According to HSE, strontium ruthenium iridium oxide (SrRuIrO6) in P312 has a calculated E_g of 1.69 eV.

At the r2SCAN+rVV10 level, rubidium potassium iodide (RbK5I6) in C2/m shows an electron band mass of 0.34 m_e.

At the r²SCAN level, intermetallic CaAuAl3 in I4mm shows a volume of 20.1 Å^3/atom.

At the r2SCAN with HSE06 band edges level, substitutional fluorine on the oxygen site (FO) in moskvinite-(Y) (KNa2YSi6O15) (site 16j at 0.19 0.09 0.08, in the growth that favours it most) shows an E_form (E_F at midgap) of 0.14 eV.